Simulation summary

KH4C2PO6 in P21, #4 was studied in r²SCAN, where its heat capacity C_v at 50 K equals 45 J/(mol K), its heat capacity C_v at 100 K equals 85 J/(mol K), its heat capacity C_v at 200 K equals 133 J/(mol K), its heat capacity C_v at 298 K equals 169 J/(mol K), its heat capacity C_v at 600 K equals 246 J/(mol K) and its heat capacity C_v at 1000 K equals 294 J/(mol K).
Within r²SCAN+rVV10, Tl2CaO2 in R-3m is found to have a heat capacity C_v at 50 K of 41.5 J/(mol K), a heat capacity C_v at 100 K of 70.5 J/(mol K), a heat capacity C_v at 200 K of 102.0 J/(mol K), a heat capacity C_v at 298 K of 113.5 J/(mol K), a heat capacity C_v at 600 K of 121.5 J/(mol K) and a heat capacity C_v at 1000 K of 123.5 J/(mol K).
Within r²SCAN, Ba3SrIr2O9 in P-3m1 is found to have an E_hull of 9 meV/atom, a cohesive energy per atom of 5.32 eV atom⁻¹, a DOS at E_F of 0.16 per eV per atom, a Sommerfeld constant without mass enhancement of 5.7 mJ/(mol K²), a calculated density of 7.73 g/cm3 and a ΔH_f (incl. SOC) of -2.155 eV atom⁻¹.
La4RuAu3 in Pm was studied in r²SCAN, where its E_hull equals 0.0 meV/atom, its cohesive energy per atom equals 4.78 eV atom⁻¹, its DOS at E_F equals 0.76 per eV per atom, its Sommerfeld constant without mass enhancement equals 14.32 mJ/(mol K²), its calculated density equals 9.66 g/cm3 and its ΔH_f (incl. SOC) equals -0.762 eV atom⁻¹.
Within r²SCAN, Ba4GaNb3O12 in Im-3m, #229 is found to have an E_hull of 52 meV/atom, a cohesive energy per atom of 6.22 eV atom⁻¹, a DOS at E_F of 0.24 per eV per atom, a Sommerfeld constant without mass enhancement of 11.4 mJ/(mol K²) and a calculated density of 6.69 g/cm3.
Within r²SCAN, Li2Nb2O7Yb in Imm2, #44 is found to have an E_hull of 52 meV/atom, a cohesive energy per atom of 6.05 eV atom⁻¹, a DOS at E_F of 0.45 per eV per atom, a Sommerfeld constant without mass enhancement of 12.7 mJ/(mol K²), a calculated density of 5.73 g/cm3 and a ΔH_f (incl. SOC) of -2.892 eV atom⁻¹.
Within a learned potential, quasi-harmonic to first order, at constant pressure, without any electrons' part, on a structure that the potential relaxed and DFT didn't, Co2ScSi2 in I4/mmm, #139 is found to have a constant-pressure heat capacity at 300 K from a machine-learning potential of 107.5 J/(mol K).
Within r²SCAN, Fe2Ir2Ni5 in C2/m, #12 is found to have an E_hull of 94 meV/atom, a cohesive energy per atom of 5.23 eV atom⁻¹, a DOS at E_F of 0.88 per eV per atom, a Sommerfeld constant without mass enhancement of 18.72 mJ/(mol K²), a calculated density of 12.24 g/cm3 and a ΔH_f (incl. SOC) of -0.025 eV atom⁻¹.
Co5CuTi4 in P4/mmm, #123 was studied in r²SCAN, where its E_hull equals 24 meV/atom, its cohesive energy per atom equals 4.93 eV atom⁻¹, its DOS at E_F equals 0.35 per eV per atom, its Sommerfeld constant without mass enhancement equals 8.1 mJ/(mol K²) and its calculated density equals 7.10 g/cm3.
AsF12Rb6 in R-3, #148 was studied in r²SCAN, where its E_hull equals 73 meV/atom, its cohesive energy per atom equals 3.52 eV atom⁻¹, its DOS at E_F equals 0.61 per eV per atom, its Sommerfeld constant without mass enhancement equals 27.4 mJ/(mol K²) and its calculated density equals 2.96 g/cm3.
Within r²SCAN, MoRu3Ti4 in P4/mmm, #123 is found to have an E_hull of 32 meV/atom, a cohesive energy per atom of 6.05 eV atom⁻¹, a DOS at E_F of 0.57 per eV per atom, a Sommerfeld constant without mass enhancement of 10.72 mJ/(mol K²) and a calculated density of 8.32 g/cm3.
Within PBEsol+DMFT, Se8V9 in P1, #1 is found to have a coefficient of the T-linear term in the electronic heat capacity of 40.58 mJ/(mol K²).
Within PBEsol+DMFT, MoRh8 in I4/mmm, #139 (under biaxial strain of -3% in the (001) plane, other dimensions fixed) is found to have a coefficient of the T-linear term in the electronic heat capacity of 25.857 mJ/(mol K²).
Within PBEsol+DMFT, WCr5 in Cmmm is found to have a coefficient of the T-linear term in the electronic heat capacity of 15.174 mJ/(mol K²).
Within r²SCAN, IrRu2V in Imm2, #44 is found to have an E_hull of 36 meV/atom, a cohesive energy per atom of 6.38 eV atom⁻¹, a DOS at E_F of 0.87 per eV per atom, a Sommerfeld constant without mass enhancement of 8.24 mJ/(mol K²), a calculated density of 13.64 g/cm3 and a ΔH_f (incl. SOC) of -0.282 eV atom⁻¹.
CaCuO2 in P4/mmm, #123 was studied in PBEsol+DMFT, where its coefficient of the T-linear term in the electronic heat capacity equals 3.716 mJ/(mol K²).